First-principles data

crystal & space group & functional & remark & result \\
\hline
PCl3 & Pnma & r2SCAN+D4 & - & unit cell volume 452.3 Å³; number of atoms in the cell 16 \\
tetragonal MgP & P4_2/mnm & r²SCAN & - & cell volume V (Z = 4) 180.5 Å³ \\
CaAl2ZrO6 & P4/mmm & MACE-MPA-0+D3(BJ) (machine-learned potential) & - & conventional cell volume (Z = 1) 97.81 Å³; volume per atom 9.781 Å³ \\
TiSi3 & P21/c & r²SCAN & - & unit cell volume 1265 Å³; number of formula units Z 20 \\
Pb2HfZrO6 & Imm2 & MACE-MPA-0 (machine-learned potential) & - & cell volume V 298.7 Å³; number of formula units Z 2; volume per atom 14.93 Å³ \\
rhombohedral HfNbB4 & R-3m & r²SCAN & - & unit cell volume (hexagonal axes) 356.0 Å³; number of formula units Z 6 \\
orthorhombic Sc2GaP & Cmcm & HSE & - & unit cell volume (Z = 4) 311.7 Å³ \\
monoclinic Ta5Al & P2/m & GGA-PBEsol & - & unit-cell volume (Z = 1) 103.9 Å³ \\
orthorhombic MgHg3ZnTe5 & Imm2 & GGA-PBEsol & - & unit cell volume 658.9 Å³; number of atoms in the cell 20; volume per atom 32.95 Å³ \\
cubic Na2Cd3Te4 & P-43m & rSCAN & - & cell volume V (9 atoms) 311.2 Å³; volume per atom 34.57 Å³ \\
CsKTl2Pb2 & P4mm & GGA-PBEsol & - & volume of the unit cell 229.8 Å³; number of formula units Z 1 \\
tetragonal Ti2WAl & P4/mmm & r²SCAN & - & conventional cell volume (4 atoms) 64.51 Å³ \\
trigonal Sr2CaO3 & P-3m1 & r2SCAN+rVV10 & - & volume of the unit cell (6 atoms) 95.04 Å³; volume per atom 15.84 Å³ \\
monoclinic NbV2O6 & Pc & r2SCAN+U & - & unit cell volume (18 atoms) 192.2 Å³ \\
monoclinic Re2MoS5Te & Cm & HSE06+D3(BJ) & - & unit cell volume (Z = 2) 319.5 Å³ \\
SrCaFe4As4 & Cmmm & r²SCAN & - & unit cell volume (20 atoms) 386.2 Å³; volume per atom 19.31 Å³ \\
orthorhombic Ga3AlSb3N & Pmm2 & GGA-PBEsol & - & unit-cell volume (8 atoms) 181.4 Å³ \\
hexagonal HfN & P6_3/mmc & GGA-PBEsol & - & conventional cell volume (4 atoms) 45.75 Å³; volume per atom 11.44 Å³ \\
rhombohedral CsICl2 & R-3m & GGA-PBEsol & - & cell volume (hexagonal axes, 12 atoms) 410.7 Å³ \\
monoclinic Hg4Se3S & Pm & r2SCAN+D3(BJ) & - & conventional cell volume (8 atoms) 214.3 Å³ \\
monoclinic HgCdAsI2 & P2_1/c & r2SCAN+rVV10 & - & cell volume 621.0 Å³; number of formula units Z 4 \\
Ni3Cu3Sb2 & Pmm2 & DFT-LDA & - & cell volume V 102.7 Å³; number of formula units Z 1 \\
tetragonal HfZrCN & P4/mmm & PET-MAD-S 1.6 (machine-learned potential) & - & cell volume (4 atoms) 49.39 Å³ \\
trigonal KCoAu3C6N6 & P312 & GGA-PBEsol & doubtful: the run may have ended in a false, metastable or unconverged electronic or spin state & unit-cell volume 290.4 Å³; number of atoms in the cell 17 \\